r2SCAN+rVV10 predicts that Cs₂CrSe₃ (Cmcm) has a principal EFG component Vzz at the Cs site of 5.96 ×10²¹ V/m², an EFG asymmetry (Cs) of 0.76, a modulus of the cesium nuclear quadrupole coupling e²Qq/h of 0.494 MHz, a maximum cesium nuclear quadrupole resonance (NQR) frequency of 0.099 MHz, a principal EFG component Vzz at the Cr site of 5.38 ×10²¹ V/m² and an EFG asymmetry (Cr) of 0.19.
r2SCAN gives SrLaNi₈B₂ (P6/mmm) a principal EFG component Vzz at the Sr site of 15.2 ×10²¹ V/m², an EFG asymmetry (Sr) of 0.00, a modulus of the strontium nuclear quadrupole coupling e²Qq/h of 112 MHz, a maximum strontium nuclear quadrupole resonance (NQR) frequency of 18.7 MHz, a principal EFG component Vzz at the La site of 12.3 ×10²¹ V/m² and an EFG asymmetry (La) of 0.00.
r2SCAN+rVV10 predicts that C₁₇H₁₅N₃OS (P-1) has a principal EFG component Vzz at the O site of 13.0 ×10²¹ V/m², an EFG asymmetry (O) of 0.12, a modulus of the oxygen nuclear quadrupole coupling e²Qq/h of 8.06 MHz, a maximum oxygen nuclear quadrupole resonance (NQR) frequency of 2.41 MHz, a principal EFG component Vzz at the S site of -22.8 ×10²¹ V/m² and an EFG asymmetry (S) of 0.74.
r2SCAN+rVV10 predicts that BeSe (P4/nmm) has a principal EFG component Vzz at the Be site of 0.00 ×10²¹ V/m², a principal EFG component Vzz at the Se site of -1.95 ×10²¹ V/m² and an EFG asymmetry (Se) of 0.00.
r2SCAN predicts that MgPdIn (Pnma) has a principal EFG component Vzz at the Mg site of 1.79 ×10²¹ V/m², an EFG asymmetry (Mg) of 0.22, a modulus of the magnesium nuclear quadrupole coupling e²Qq/h of 8.59 MHz, a maximum magnesium nuclear quadrupole resonance (NQR) frequency of 2.55 MHz, a principal EFG component Vzz at the Pd site of 2.95 ×10²¹ V/m² and an EFG asymmetry (Pd) of 0.55.
r2SCAN+U+rVV10 predicts that Rb2CrBrCl3 (Aea2) has a principal EFG component Vzz at the Cr site of -5.10 ×10²¹ V/m², an EFG asymmetry (Cr) of 0.16, a modulus of the chromium nuclear quadrupole coupling e²Qq/h of 18.5 MHz, a maximum chromium nuclear quadrupole resonance (NQR) frequency of 9.29 MHz, a principal EFG component Vzz at the Br site of 14.4 ×10²¹ V/m² and an EFG asymmetry (Br) of 0.13.
r2SCAN predicts that NbRh₄Al₅ (P4/mmm) has a principal EFG component Vzz at the Nb site of 6.71 ×10²¹ V/m², an EFG asymmetry (Nb) of 0.00, a modulus of the niobium nuclear quadrupole coupling e²Qq/h of 51.9 MHz and a maximum niobium nuclear quadrupole resonance (NQR) frequency of 8.65 MHz.
r2SCAN+rVV10 predicts that GeTeSe (C2/m) has a principal EFG component Vzz at the Se site of -39.2 ×10²¹ V/m² and an EFG asymmetry (Se) of 0.33.
r2SCAN gives TiZn₁₂ (I4/mmm) a principal EFG component Vzz at the Ti site of -1.68 ×10²¹ V/m², an EFG asymmetry (Ti) of 0.00, a modulus of the titanium nuclear quadrupole coupling e²Qq/h of 10.0 MHz and a maximum titanium nuclear quadrupole resonance (NQR) frequency of 2.15 MHz.
r2SCAN gives Ti₈Nb₂CrSb₅ (I422) a principal EFG component Vzz at the Ti site of -2.41 ×10²¹ V/m², an EFG asymmetry (Ti) of 0.10, a modulus of the titanium nuclear quadrupole coupling e²Qq/h of 14.4 MHz, a maximum titanium nuclear quadrupole resonance (NQR) frequency of 3.08 MHz, a principal EFG component Vzz at the Nb site of -4.44 ×10²¹ V/m² and an EFG asymmetry (Nb) of 0.30.
r2SCAN gives Hf₅Fe₄Ag (P4/mmm) a principal EFG component Vzz at the Ag site of -3.74 ×10²¹ V/m² and an EFG asymmetry (Ag) of 0.00.
r2SCAN predicts that La₂Pt₃AgGe₄ (P-4m2) has a principal EFG component Vzz at the La site of 2.92 ×10²¹ V/m², an EFG asymmetry (La) of 0.83, a modulus of the lanthanum nuclear quadrupole coupling e²Qq/h of 14.5 MHz, a maximum lanthanum nuclear quadrupole resonance (NQR) frequency of 2.89 MHz, a principal EFG component Vzz at the Ag site of -0.62 ×10²¹ V/m² and an EFG asymmetry (Ag) of 0.00.
r2SCAN gives MgIrPtB (Amm2) a principal EFG component Vzz at the Mg site of -0.86 ×10²¹ V/m², an EFG asymmetry (Mg) of 0.51, a modulus of the magnesium nuclear quadrupole coupling e²Qq/h of 4.16 MHz, a maximum magnesium nuclear quadrupole resonance (NQR) frequency of 1.19 MHz and an EFG asymmetry (B) of 0.28.
r2SCAN+rVV10 predicts that RbCdInI4 (P21/m) has a principal EFG component Vzz at the In site of -1.73 ×10²¹ V/m², an EFG asymmetry (In) of 0.76, a modulus of the indium nuclear quadrupole coupling e²Qq/h of 32.2 MHz and a maximum indium nuclear quadrupole resonance (NQR) frequency of 5.11 MHz.
r2SCAN+rVV10 predicts that C3H8NO6PZn (P21/c) has a principal EFG component Vzz at the N site of 2.04 ×10²¹ V/m², an EFG asymmetry (N) of 0.37, a modulus of the nitrogen nuclear quadrupole coupling e²Qq/h of 1.01 MHz, a maximum nitrogen nuclear quadrupole resonance (NQR) frequency of 0.851 MHz, a principal EFG component Vzz at the Zn site of -3.48 ×10²¹ V/m² and an EFG asymmetry (Zn) of 0.17.
r2SCAN gives YMnRhSi2 (I-4m2) a principal EFG component Vzz at the Rh site of 1.10 ×10²¹ V/m², an EFG asymmetry (Rh) of 0.51, a principal EFG component Vzz at the Si site of -1.49 ×10²¹ V/m² and an EFG asymmetry (Si) of 0.57.
r2SCAN predicts that LaRuSn₂ (Cmcm) has a principal EFG component Vzz at the La site of -11.3 ×10²¹ V/m², an EFG asymmetry (La) of 0.82, a modulus of the lanthanum nuclear quadrupole coupling e²Qq/h of 56.2 MHz, a maximum lanthanum nuclear quadrupole resonance (NQR) frequency of 11.2 MHz, a principal EFG component Vzz at the Ru site of -4.76 ×10²¹ V/m² and an EFG asymmetry (Ru) of 0.86.
r2SCAN gives Sr₂Rh₄AgSb₃ (P-4m2) a principal EFG component Vzz at the Sr site of 1.79 ×10²¹ V/m², an EFG asymmetry (Sr) of 0.04, a modulus of the strontium nuclear quadrupole coupling e²Qq/h of 13.2 MHz, a maximum strontium nuclear quadrupole resonance (NQR) frequency of 2.20 MHz, a principal EFG component Vzz at the Ag site of 1.85 ×10²¹ V/m² and an EFG asymmetry (Ag) of 0.00.
r2SCAN+rVV10 predicts that KYCuSe₃ (P2₁/m) has a principal EFG component Vzz at the Cu site of -5.03 ×10²¹ V/m², an EFG asymmetry (Cu) of 0.58, a modulus of the copper nuclear quadrupole coupling e²Qq/h of 26.8 MHz and a maximum copper nuclear quadrupole resonance (NQR) frequency of 14.1 MHz.
r2SCAN+rVV10 gives Cs2RbAg3Sb2 (R-3m) a principal EFG component Vzz at the Cs site of 6.30 ×10²¹ V/m², an EFG asymmetry (Cs) of 0.00, a modulus of the cesium nuclear quadrupole coupling e²Qq/h of 0.522 MHz, a maximum cesium nuclear quadrupole resonance (NQR) frequency of 0.112 MHz, a principal EFG component Vzz at the Rb site of -1.26 ×10²¹ V/m² and an EFG asymmetry (Rb) of 0.00.
r2SCAN+rVV10 gives TlScSe₄ (P4/nbm) a principal EFG component Vzz at the Tl site of -4.90 ×10²¹ V/m², an EFG asymmetry (Tl) of 0.00, a principal EFG component Vzz at the Sc site of 1.25 ×10²¹ V/m², an EFG asymmetry (Sc) of 0.00, a modulus of the scandium nuclear quadrupole coupling e²Qq/h of 6.67 MHz and a maximum scandium nuclear quadrupole resonance (NQR) frequency of 1.43 MHz.
r2SCAN gives Mg₂Au₅Ga (Pbam) a principal EFG component Vzz at the Mg site of 0.33 ×10²¹ V/m², an EFG asymmetry (Mg) of 0.76, a modulus of the magnesium nuclear quadrupole coupling e²Qq/h of 1.60 MHz, a maximum magnesium nuclear quadrupole resonance (NQR) frequency of 0.442 MHz, a principal EFG component Vzz at the Ga site of -2.90 ×10²¹ V/m² and an EFG asymmetry (Ga) of 0.89.
r2SCAN gives Ca(AsF6)F (P-1) a principal EFG component Vzz at the Ca site of 2.88 ×10²¹ V/m², an EFG asymmetry (Ca) of 0.29, a modulus of the calcium nuclear quadrupole coupling e²Qq/h of 2.84 MHz, a maximum calcium nuclear quadrupole resonance (NQR) frequency of 0.603 MHz, a principal EFG component Vzz at the As site of -5.76 ×10²¹ V/m² and an EFG asymmetry (As) of 0.17.
r2SCAN gives Cs₄Zn₂PbSn (Amm2) a principal EFG component Vzz at the Sn site of 2.20 ×10²¹ V/m² and an EFG asymmetry (Sn) of 0.68.
r2SCAN predicts that Mg₂ZnO₃ (P-3m1) has a principal EFG component Vzz at the Mg site of 0.116 ×10²¹ V/m², an EFG asymmetry (Mg) of 0.00, a modulus of the magnesium nuclear quadrupole coupling e²Qq/h of 0.558 MHz, a maximum magnesium nuclear quadrupole resonance (NQR) frequency of 0.167 MHz, a principal EFG component Vzz at the Zn site of -0.49 ×10²¹ V/m² and an EFG asymmetry (Zn) of 0.00.
r2SCAN gives ScZnAl (Imma) a principal EFG component Vzz at the Sc site of -0.18 ×10²¹ V/m², an EFG asymmetry (Sc) of 0.27, a modulus of the scandium nuclear quadrupole coupling e²Qq/h of 0.942 MHz, a maximum scandium nuclear quadrupole resonance (NQR) frequency of 0.200 MHz, a principal EFG component Vzz at the Zn site of 1.94 ×10²¹ V/m² and an EFG asymmetry (Zn) of 0.01.
r2SCAN gives Ca₃Mg₂Cu₇ (R-3m) a principal EFG component Vzz at the Mg site of -1.00 ×10²¹ V/m², an EFG asymmetry (Mg) of 0.00, a modulus of the magnesium nuclear quadrupole coupling e²Qq/h of 4.83 MHz and a maximum magnesium nuclear quadrupole resonance (NQR) frequency of 1.45 MHz.
r2SCAN+U predicts that Sr3CoTaO7 (Fmm2) has a principal EFG component Vzz at the Co site of 18.5 ×10²¹ V/m², an EFG asymmetry (Co) of 0.45, a modulus of the cobalt nuclear quadrupole coupling e²Qq/h of 188 MHz, a maximum cobalt nuclear quadrupole resonance (NQR) frequency of 39.3 MHz, a principal EFG component Vzz at the Ta site of -12.8 ×10²¹ V/m² and an EFG asymmetry (Ta) of 0.22.
r2SCAN predicts that Pt₄Cu₄Au₅ (I4/m) has a principal EFG component Vzz at the Cu site of -0.87 ×10²¹ V/m², an EFG asymmetry (Cu) of 0.28, a modulus of the copper nuclear quadrupole coupling e²Qq/h of 4.61 MHz and a maximum copper nuclear quadrupole resonance (NQR) frequency of 2.33 MHz.
r2SCAN+rVV10 predicts that Rb₂BaTlAs₂ (Pmc2₁) has a principal EFG component Vzz at the Ba site of 10.7 ×10²¹ V/m², an EFG asymmetry (Ba) of 0.06, a modulus of the barium nuclear quadrupole coupling e²Qq/h of 61.0 MHz, a maximum barium nuclear quadrupole resonance (NQR) frequency of 30.5 MHz, a principal EFG component Vzz at the Tl site of 14.8 ×10²¹ V/m² and an EFG asymmetry (Tl) of 0.40.
r2SCAN gives Er₂Zn(SO₄)₂(TeO₃)₂ (P-1) a principal EFG component Vzz at the Zn site of -4.86 ×10²¹ V/m², an EFG asymmetry (Zn) of 0.65, a modulus of the zinc nuclear quadrupole coupling e²Qq/h of 14.3 MHz, a maximum zinc nuclear quadrupole resonance (NQR) frequency of 4.02 MHz, a principal EFG component Vzz at the Te site of -49.4 ×10²¹ V/m² and an EFG asymmetry (Te) of 0.14.
r2SCAN predicts that Ca₂Ir₄Ge₃As (P-4m2) has a principal EFG component Vzz at the Ca site of 0.71 ×10²¹ V/m², an EFG asymmetry (Ca) of 0.68, a modulus of the calcium nuclear quadrupole coupling e²Qq/h of 0.702 MHz, a maximum calcium nuclear quadrupole resonance (NQR) frequency of 0.143 MHz, a principal EFG component Vzz at the As site of -6.35 ×10²¹ V/m² and an EFG asymmetry (As) of 0.00.